First-principles data

r²SCAN predicts that Ni3Sc2 (space group Immm) has a reflectance (λ = 450 nm) of 55 %, a reflectance (λ = 550 nm) of 56 %, a reflectance (λ = 633 nm) of 59 % and a reflectance (λ = 650 nm) of 59 %. r²SCAN gives Ba2PtAg3In4 (space group P-4m2) a reflectance (λ = 450 nm) of 54 %, a reflectance (λ = 550 nm) of 65 %, a reflectance (λ = 633 nm) of 68 % and a reflectance (λ = 650 nm) of 69 %. r²SCAN gives Pt3Rh3Sn2 (space group Pmmm) a reflectance (λ = 450 nm) of 60 %, a reflectance (λ = 550 nm) of 64 %, a reflectance (λ = 633 nm) of 64 % and a reflectance (λ = 650 nm) of 65 %. r²SCAN predicts that HfInMgPd (space group F-43m) has a reflectance (λ = 450 nm) of 35 %, a reflectance (λ = 550 nm) of 39 %, a reflectance (λ = 633 nm) of 46 % and a reflectance (λ = 650 nm) of 48 %.